A random alloy of Lu2RuTiO7 (space group Fd-3m) was studied in r2SCAN, where its heat of mixing equals 9.0 meV per atom, its enthalpic interaction parameter equals 0.199 eV per shared site, its spin magnetisation per atom equals 0.00 Bohr magnetons per atom, its mass density equals 8.05 g/cm3 and its V/V_Vegard − 1 equals 0.1 %.

orthorhombic Ca2Al2O5 (space group #69) (temperature: 300 K) was studied in r2SCAN, where its cubic anharmonic force as a percentage of the harmonic force at classical thermal displacements equals 14, its percent of heat-carrying phonon scattering due to four-phonon processes equals 9 and its 100 × κ_C/(κ_P + κ_C) equals 15.

Within r2SCAN, hexagonal PrIr3B2 (space group #191) is found to have a density of states at the Fermi level with spin-orbit coupling of 0.41 per eV per atom.

Na2Cd3Si3O10 (space group C2/c) was studied in r2SCAN with spin–orbit coupling, where its VB spin splitting equals 0.00 meV, its valence-band spin-splitting coefficient α equals 0.00 eV Å, its spin splitting of the conduction band equals 0.00 meV and its SOC-induced spin-splitting parameter α (conduction band) equals 0.00 eV Å.

rhombohedral Y2Ru3Cu (space group #166) was studied in MN12-L, where its calculated band-gap energy equals 0.00 eV.

Within r2SCAN with HSE06 band edges, Co2Si on β-Ga2O3(100) (remark: this method failed its lab check) is found to have a φ_Bn of 0.31 eV and a φ_Bp of 3.87 eV.

rhombohedral Cs3Au3Bi2 (space group #166) was studied in r2SCAN+rVV10, where its valence-band separation E_v1 − E_v2 equals 0.13 eV.

Within r2SCAN, Y6Zn2Bi (space group Immm) is found to have a plasma frequency of 1.46 eV, a v_F,rms of 1.98 ×10⁵ m/s, a ρλ of 49.7 ×10⁻¹⁶ Ω m², a plasma frequency along the direction where it is lowest of 1.15 eV, a highest plasma frequency ω_p in any direction of 1.75 eV and an electrical resistivity times electron mean free path (ρ·λ) for transport along the best axis of 40.8 ×10⁻¹⁶ Ω m².